tantalum pentoxide in C2/m, no. 12 by DFT-LDA -> cell volume (14 atoms) 183.7 Å³
Ba2 Sb1 in Pnma, no. 62 by GGA-PBE -> cell volume 519.7 Å³, number of atoms in the cell 12
Ac1 Cl1 Tl1 in R-3m, no. 166 by r2SCAN+rVV10 -> cell volume (hexagonal axes, 18 atoms) 557.5 Å³
TmAg4Al in R3m by r²SCAN -> cell volume (hexagonal axes, 18 atoms) 331.7 Å³, volume per atom 18.43 Å³